Compound, Symmetry, System, Theory, Remark, Energy of cleavage [J m⁻²]
In2Te3, R-3m, "sheet, 2 layers", PBE+D3(BJ), -, 0.56
epsilon-GaSe, -, "atomically thin sheet, 3 layers", PBE+D3(BJ), -, 0.30
Mo₃WO₁₂, "Cm, no. 8", "atomically thin sheet, 2 layers", DFT-LDA, -, 0.41
SnCuO₂, "P4mm, no. 99", "atomically thin sheet, 3 layers", DFT-LDA, doubtful, 0.34
3R-MoS2, R3m, "sheet, 3 layers", rev-vdW-DF2, -, 0.38
GeS2, P42/nmc, "sheet, 1 layer", DFT-LDA, -, 0.27
WSSe, "R3m, no. 160", "atomically thin sheet, 4 layers", PBE+D3(BJ), -, 0.69
SnSSe, "P3m1, no. 156", "atomically thin sheet, 5 layers", optB88-vdW, -, 0.37